orthorhombic Mg1 Ru1 Sn1 (Pmmm); SCAN; formation energy per atom -0.21 eV/atom
YIn2N3 (P63/mcm); r2SCAN meta-GGA; formation energy per atom -0.45 eV/atom
A15 V$_3$Pd; RPA@r²SCAN (remark: doubtful: it includes the strain energy of another functional's geometry); formation energy per atom -0.17 eV/atom
tetragonal Hg2 Si1 Te4 (I$\bar{4}$2m); r²SCAN+rVV10; formation energy per atom -0.13 eV/atom
monoclinic Co4 Mn1 Zn1 (C2/m); r2SCAN meta-GGA; formation energy per atom -0.06 eV/atom
tetragonal Ni1 O2 Zn1 (P4/mmm); r²SCAN+U; formation energy per atom -1.42 eV/atom
cubic Cu1 Ni7 (Fm$\bar{3}$m); r2SCAN meta-GGA; formation energy per atom 0.03 eV/atom
LaY3TeSe3At4 (Cm); PET-MAD-S 1.6+D3(BJ) (machine-learned potential); formation energy per atom -1.79 eV/atom
rhombohedral Hf2 La1 Ni9 (R$\bar{3}$m); r2SCAN meta-GGA; formation energy per atom -0.37 eV/atom
Y2WO6 (I-42m); r2SCAN meta-GGA; formation energy per atom -3.21 eV/atom; vs expt.: Y2WO6 (P2/c): formation enthalpy -2929 kJ/mol
monoclinic As4 Bi1 Sb3 Te4 (Cm); r²SCAN+D3(BJ); formation energy per atom 0.02 eV/atom
tetragonal Ca1 F4 Pb1 (P4/mmm); PET-MAD-S 1.6+D3(BJ) (machine-learned potential); formation energy per atom -3.43 eV/atom
α-molybdenum(III) chloride; r²SCAN+U+rVV10; formation energy per atom -1.31 eV/atom; vs expt.: formation enthalpy -403.3 kJ/mol (α, 298.15 K)
alpha-WB (I41/amd); r²SCAN+SOC (remark: doubtful: it includes the strain energy of another functional's geometry); formation energy per atom -0.36 eV/atom; vs expt.: formation enthalpy -0.368 eV/atom (tetragonal, 298 K)
tetragonal Au1 In4 Mg5 (P4/mmm); r2SCAN meta-GGA; formation energy per atom -0.23 eV/atom
Ta2Nb5Ga (I4/mmm); r2SCAN meta-GGA; formation energy per atom -0.05 eV/atom